First-principles data

* KNpF6 (P-31c): r2SCAN E above hull 2 meV/atom, atomization energy per atom 4.83 eV/atom, ρ_calc 4.05 g/cm³, spin-orbit-corrected formation energy per atom -3.511 eV/atom
* Ac2BiNiO6 (C2/m): HSE06 computed band-gap energy 0.0 eV
* Ta2N (P42/mnm): r2SCAN formation energy from the elements -0.9 eV/atom [observed: Ta2N (phase not stated): formation enthalpy -270.9 kJ/mol (298 K)]
* Sr2CaTe3 (P-3m1): PET-OMAD-S (machine-learned potential) Voigt–Reuss–Hill shear modulus 22.29 GPa, VRH Young's modulus 55.54 GPa, elastic constant C11 64.76 GPa, elastic constant C12 19.29 GPa, elastic constant C13 25.72 GPa, elastic constant C33 56.58 GPa
* Mo3Cu (Immm): HSE06 lowest zone-centre optic mode frequency (negative when imaginary) 130.5 cm-1
* YPt2CuAl (I-4m2): r2SCAN EFG tensor eigenvalue Vzz for Y 8.47 ×10²¹ V/m², Y quadrupolar asymmetry parameter ηQ 0.00, EFG tensor eigenvalue Vzz for Cu -0.78 ×10²¹ V/m², Cu quadrupolar asymmetry parameter ηQ 0.00, size of the Cu NMR quadrupolar coupling CQ 4.16 MHz, frequency of the uppermost Cu NQR line 2.08 MHz
* SrNi2Ga2 (Fddd), (0 1 0) surface plane, film thickness 7.8 Å: PBEsol workfunction 3.6 eV
* Co5Al (Amm2), ferromagnetic configuration: r2SCAN computed band-gap energy 0.0 eV
* MgPd4Ag4 (I4/mmm): WC electronic DOS in a window of about ±0.4 eV centered on the Fermi energy 0.398 states/eV per atom
* CuMoO3 (P-1): r²SCAN+U K0 113 GPa
* Ti2CoIr9 (P4/mmm): r2SCAN volume scaling exponent of the magnetic moment 0.91, hydrostatic bulk modulus 319 GPa
* RbNaS (P4/nmm): r²SCAN+D3(BJ)-ATM static dielectric constant ε0 7